{"formula": "C21H30AgF6Sb", "sg": "R3", "xc": "r2SCAN+rVV10", "formation energy per atom [eV per atom]": -0.36}
{"formula": "C12H18Cl2N2O2", "sg": "P-1", "xc": "r2SCAN+rVV10", "absolute value of eQV_zz/h at the nitrogen nucleus [MHz]": 1.07, "highest ν_NQR(N) [MHz]": 0.860, "electric field gradient Vzz at Cl [×10²¹ V/m²]": 2.17, "(Vxx − Vyy)/Vzz at the Cl site": 0.58, "absolute value of eQV_zz/h at the chlorine nucleus [MHz]": 4.28, "highest ν_NQR(Cl) [MHz]": 2.26}
{"formula": "Al(100)/NaCl(100) interface", "xc": "r2SCAN+rVV10", "remark": "this method failed a lab check: work of separation", "work of separation (WoS) [J/m2]": 0.250}
{"formula": "CuPd4CoW2", "sg": "P4/mmm", "xc": "r²SCAN", "crystal density [g/cm^3]": 13.36, "avg. NN distance rNN [Å]": 2.696, "unit cell dimension a [Å]": 3.813, "c-axis length [Å]": 7.830, "avg. NN distance at the Pd site (12 neighbors) [Å]": 2.720}
{"formula": "P63/m LaBr3(10-10) on P63/m AcBr3(10-10)", "xc": "r2SCAN+rVV10", "work of separation (WoS) [J/m2]": 0.513, "minimum interfacial distance [Å]": 3.11, "potential step due to the interface dipole [eV]": 0.172}
{"formula": "HfScCuS4", "sg": "Imma", "case": "point defect H_{i}, Δμ at the growth limit of lowest defect ΔHf", "xc": "r2SCAN with HSE06 band edges", "formation energy at the VBM for charge state +1 [eV]": 0.82, "formation energy at the VBM for charge state 0 [eV]": 1.72, "formation energy at the VBM for charge state -1 [eV]": 2.82}
{"formula": "titanium orthosilicate", "sg": "Pmmm", "xc": "LDA+U", "cell volume per atom [Å³ per atom]": 9.1}
{"formula": "ZrMgAc2Te6", "sg": "P21/c", "xc": "r2SCAN+rVV10", "crystal density [g/cm^3]": 6.70, "energy above the convex hull of competing phases [meV/atom]": 16, "atomization energy per atom [eV per atom]": 4.52}
{"formula": "Pt2Se3", "sg": "R-3m", "xc": "r2SCAN+rVV10", "modulus of elasticity in shear [GPa]": 34.5, "elastic modulus [GPa]": 86.7, "Poisson's ratio": 0.26, "crystal density [g/cm^3]": 10.3, "bulk modulus of elasticity [GPa]": 43.9, "A^U": 2.9}
{"formula": "MgIr5Zn6", "sg": "Immm", "case": "193Ir Mössbauer spectrum", "xc": "r²SCAN", "site-averaged isomer shift δIS (rel. to Ir metal) [mm/s]": -1.10}
{"formula": "SiC", "sg": "Cmmm", "case": "+2.25% shear strain between [010] and [100]", "lab value": "unstrained SiC (α, P63mc): band gap 3.02 eV (indirect)", "xc": "vdW-DF3-opt1", "calculated band gap [eV]": 0.00}
{"formula": "Zr2Cu3AuAl2", "sg": "P3m1", "xc": "r²SCAN", "average Zr Bader charge [e]": 1.61, "average Cu Bader charge [e]": -1.19, "average Au Bader charge [e]": -2.13, "average Al Bader charge [e]": 1.24}